First-principles data

r2SCAN+D3(BJ)-ATM run on Zr2N2O in I4/mmm, No. 139 finished: volume of the unit cell (Z = 2) = 177.1 Å³
BEEF-vdW run on Zr6Al2GaC3 in C2/m, No. 12 finished: volume of the conventional unit cell (Z = 2) = 414.0 Å³
r²SCAN run on TlRuO4 in P2_1/c, No. 14 finished: volume of the conventional unit cell (12 atoms) = 147.2 Å³
Tersoff (force field) run on SiGe in Cm, No. 8 finished: volume of the unit cell = 425.4 Å³, number of formula units Z = 10
GGA-PBEsol run on Hf3ZrNi4Ga2Sb2 in C2, No. 5 finished: cell volume V (24 atoms) = 417.6 Å³
r²SCAN run on K4FeTe3 in C2/c finished: conventional cell volume = 6334 Å³, number of atoms in the cell = 160
HSE run on alpha-ThC2 in C2/c, No. 15 finished: unit cell volume = 185.3 Å³, number of formula units Z = 4
HSEsol run on Cd2GeTe4 in I-4, No. 82 finished: unit cell volume (Z = 2) = 449.4 Å³